Calculated properties

[r²SCAN] ScZr12In3 in P4/mmm: resistivity × MFP, worst axis = 26.5 ×10⁻¹⁶ Ω m²
[r2SCAN+rVV10] CsTlPbBi2 in I-4m2: resistivity × MFP, worst axis = 69.5 ×10⁻¹⁶ Ω m²
[r²SCAN] Sc6CO5 in C2/m: resistivity × MFP, worst axis = 12.7 ×10⁻¹⁶ Ω m²
[r²SCAN] ZnIn5Ga4 in C2/m: resistivity × MFP, worst axis = 12.0 ×10⁻¹⁶ Ω m²
[r²SCAN] La2RhAu in R-3m: resistivity × MFP, worst axis = 25.0 ×10⁻¹⁶ Ω m²
[r2SCAN+rVV10] YBi2 in I4/mcm: resistivity × MFP, worst axis = 388 ×10⁻¹⁶ Ω m²
[r²SCAN] Hf2SbAs in R3m: resistivity × MFP, worst axis = 391 ×10⁻¹⁶ Ω m²
[r²SCAN] WB4 in P63/mmc: resistivity × MFP, worst axis = 63.1 ×10⁻¹⁶ Ω m²
[r²SCAN] Zr2FeRh in P4/mmm: resistivity × MFP, worst axis = 13.6 ×10⁻¹⁶ Ω m²
[r²SCAN] La2YCu6 in P6/mmm: resistivity × MFP, worst axis = 14.0 ×10⁻¹⁶ Ω m²
[r²SCAN] Ti6Pd5Cu in Immm: resistivity × MFP, worst axis = 13.1 ×10⁻¹⁶ Ω m²
[r²SCAN] Rh4Zn3Al in P4/mmm: resistivity × MFP, worst axis = 14.0 ×10⁻¹⁶ Ω m²
[r²SCAN] Fe2CoAuN in P4/mmm: resistivity × MFP, worst axis = 13.9 ×10⁻¹⁶ Ω m², degree of transport spin polarisation = 5 %
[r²SCAN] La4CoPd in C2/c: resistivity × MFP, worst axis = 25.1 ×10⁻¹⁶ Ω m², degree of transport spin polarisation = 3 %
[r²SCAN] CaTi2Rh2 in I4/mmm: resistivity × MFP, worst axis = 17.7 ×10⁻¹⁶ Ω m²
[r2SCAN+U] YbVO3 in P-1: resistivity × MFP, worst axis = 190 ×10⁻¹⁶ Ω m², degree of transport spin polarisation = 100 %
[r²SCAN] Ti4GaN2 in Cmcm: resistivity × MFP, worst axis = 35.4 ×10⁻¹⁶ Ω m²